| compound | symmetry | theory | result |
|---|---|---|---|
| Pt₅CdSb | P4/mmm, tetragonal | DFT (LDA) | unit-cell volume 118.4 Å³; number of atoms in the cell 7 |
| C₃H₉Br₂ITe | C2/c, monoclinic | DFT-HSE06 | unit-cell volume (128 atoms) 2353 Å³ |
| InNb₆Si | Pm3̄, cubic | MACE-MPA-0 (machine-learned potential) | unit-cell volume (Z = 1) 143.0 Å³; volume per atom 17.87 Å³ |
| Fe₈Nb₃Hf | P3m1, trigonal | DFT-r2SCAN | unit-cell volume (12 atoms) 167.0 Å³ |
| Zn₃Ru₃Sc₆BC₂ | C2/m, monoclinic | DFT-r2SCAN | unit-cell volume (Z = 2) 487.5 Å³ |
| In2CdGeSe4 | I-42m | DFT-HSE06 | unit-cell volume (16 atoms) 440.7 Å³ |
| TiCrO₄ | Pmmm, orthorhombic | r2SCAN+U | unit-cell volume 120.5 Å³; number of formula units Z 2 |
| NiCoPd₂Sb₈ | P1̄, triclinic | DFT-PBEsol | unit-cell volume (12 atoms) 253.2 Å³ |
| MnSi₁₅C₈N₃₂ | P1, triclinic | DFT-r2SCAN | unit-cell volume (56 atoms) 729.1 Å³ |
| NiPdCoFe₃ | Cm, monoclinic | EAM (force field) | unit-cell volume (Z = 2) 145.6 Å³; volume per atom 12.13 Å³ |
| Y2MoO7 | P21/c | r2SCAN+rVV10 | unit-cell volume 1083 Å³; number of atoms in the cell 80 |
| D024 Ni₃Ti | - | r2SCAN+rVV10 | unit-cell volume (Z = 4) 180.5 Å³ |
| Al₂TiLi₃O₆ | C2/m, monoclinic | DFT-PBEsol | unit-cell volume 203.9 Å³; number of atoms in the cell 24; volume per atom 8.496 Å³ |
| CuLuSi | P6₃/mmc, hexagonal | MACE-MPA-0 (machine-learned potential) | unit-cell volume 104.1 Å³; number of formula units Z 2 |
| AlGaAs₂ | P1, triclinic | DFT-PBEsol | unit-cell volume 183.9 Å³; number of formula units Z 2 |
| NbLuO₄ | P2/c, monoclinic | MACE-MPA-0 (machine-learned potential) | unit-cell volume (Z = 2) 144.8 Å³ |
| HgCd₃Se₂STe | Cm, monoclinic | HSE03 | unit-cell volume 476.1 Å³; number of formula units Z 2; volume per atom 29.75 Å³ |
| Sc₂BC₂ | I4/mmm, tetragonal | DFT-r2SCAN | unit-cell volume (Z = 2) 118.4 Å³ |
| Ni₂Sc₂Se₇ | Fd3̄m, cubic | DFT-r2SCAN | unit-cell volume 1804 Å³; number of formula units Z 8 |
| Ni₂PrGe₂ | I4/mmm, tetragonal | DFT-r2SCAN | unit-cell volume 168.9 Å³; number of formula units Z 2 |
| Cu₂CaSr₃ | P4/mmm, tetragonal | DFT-HSE06 | unit-cell volume (6 atoms) 211.3 Å³ |
| SnPb3Se2Te2 | R3m | rVV10 | unit-cell volume (hexagonal axes) 781.2 Å³; number of atoms in the cell 24 |
| OsCrSr₂O₆ | Fm3̄m, cubic | DFT-PBE | unit-cell volume (Z = 4) 482.4 Å³; volume per atom 12.06 Å³ |
| Ga₄SiGe₃O₁₄ | R3̄m, rhombohedral | DFT-PBEsol | unit-cell volume (hexagonal axes) 622.6 Å³; number of atoms in the cell 66 |